{"formula": "V3Si on a Si (100) substrate, with Ge segregated at the interface", "xc": "r2SCAN meta-GGA", "areal energy density of the interface [J/m2]": 1.16}
{"formula": "ScCo on an AlGaN2 (0001) substrate", "xc": "r2SCAN meta-GGA", "areal energy density of the interface [J/m2]": 0.60}
{"formula": "TaAl3 on a CdTe (001) substrate", "xc": "r2SCAN meta-GGA", "areal energy density of the interface [J/m2]": 1.16}
{"formula": "TaSn2 on an AlP (001) substrate", "xc": "r2SCAN meta-GGA", "areal energy density of the interface [J/m2]": 1.12}
{"formula": "PdSi on Si(110), with segregated In", "xc": "r2SCAN meta-GGA", "areal energy density of the interface [J/m2]": 0.93}
{"formula": "YS on a GaN (000-1) substrate", "xc": "r2SCAN meta-GGA", "areal energy density of the interface [J/m2]": 0.75}
{"formula": "PtSi on a c-BN (001) substrate", "xc": "r2SCAN meta-GGA", "areal energy density of the interface [J/m2]": 3.63}
{"formula": "ZrGe on a GaAs (100) substrate", "xc": "r2SCAN meta-GGA", "areal energy density of the interface [J/m2]": 0.46}
{"formula": "ZrCu5 on an AlGaN2 (0001) substrate", "xc": "r2SCAN meta-GGA", "areal energy density of the interface [J/m2]": 0.71}
{"formula": "Li on a GaP (100) substrate", "xc": "r2SCAN meta-GGA", "areal energy density of the interface [J/m2]": -2.53}
{"formula": "Ta2B on an InGaP2 (110) substrate", "xc": "r2SCAN meta-GGA", "areal energy density of the interface [J/m2]": 0.96}
{"formula": "ErSi on Si(110), with segregated In", "xc": "r2SCAN meta-GGA", "areal energy density of the interface [J/m2]": 1.01}
{"formula": "PtGa2 on GaSb(001)", "xc": "r2SCAN meta-GGA", "areal energy density of the interface [J/m2]": 0.829}
{"formula": "SrVO3 on Si(001)", "xc": "r2SCAN meta-GGA", "areal energy density of the interface [J/m2]": -1.84}
{"formula": "PdCu3 on a GaAs (110) substrate", "xc": "r2SCAN meta-GGA", "areal energy density of the interface [J/m2]": 0.89}
{"formula": "Pt2Te3 on an AlGaN2 (000-1) substrate", "xc": "r2SCAN meta-GGA", "areal energy density of the interface [J/m2]": 2.43}
{"formula": "WP2 on a 6H-SiC (000-1) substrate", "xc": "r2SCAN meta-GGA", "areal energy density of the interface [J/m2]": 1.54}
{"formula": "Zr5Ge3 on Si(001)", "xc": "r2SCAN meta-GGA", "areal energy density of the interface [J/m2]": 0.444}
{"formula": "ScNiGa2 on a 6H-SiC (0001) substrate", "xc": "r2SCAN meta-GGA", "areal energy density of the interface [J/m2]": 1.71}
{"formula": "ZrN on a H-terminated diamond (111) substrate", "xc": "r2SCAN meta-GGA", "areal energy density of the interface [J/m2]": 0.80}
{"formula": "V2B3 on a F-terminated diamond (111) substrate", "xc": "r2SCAN meta-GGA", "areal energy density of the interface [J/m2]": -2.19}
{"formula": "NiSb2 on β-Ga2O3(001)", "xc": "r2SCAN meta-GGA", "areal energy density of the interface [J/m2]": 1.74}
{"formula": "HfGe2 on an AlN (10-10) substrate", "xc": "r2SCAN meta-GGA", "areal energy density of the interface [J/m2]": 1.70}
{"formula": "HfRh on a H-terminated diamond (111) substrate", "xc": "r2SCAN meta-GGA", "areal energy density of the interface [J/m2]": 0.40}
{"formula": "Ti5Te4 on a F-terminated diamond (110) substrate", "xc": "r2SCAN meta-GGA", "areal energy density of the interface [J/m2]": -4.20}
{"formula": "Al on an AlGaAs2 (110) substrate", "xc": "r2SCAN meta-GGA", "areal energy density of the interface [J/m2]": 0.97}
{"formula": "Sc2Pt on a Ge (100) substrate", "xc": "r2SCAN meta-GGA", "areal energy density of the interface [J/m2]": -0.29}
{"formula": "NbCrN on an InGaP2 (110) substrate", "xc": "r2SCAN meta-GGA", "areal energy density of the interface [J/m2]": 0.42}
{"formula": "Ru2Si on a GaAs (110) substrate", "xc": "r2SCAN meta-GGA", "areal energy density of the interface [J/m2]": 0.52}
{"formula": "W2B on 3C-SiC(110)", "xc": "r2SCAN meta-GGA", "areal energy density of the interface [J/m2]": 2.94}
{"formula": "Nb3Au on a 6H-SiC (0001) substrate", "xc": "r2SCAN meta-GGA", "areal energy density of the interface [J/m2]": 1.67}
{"formula": "PtSi on Si(110), with segregated Pd", "xc": "r2SCAN meta-GGA", "areal energy density of the interface [J/m2]": 0.42}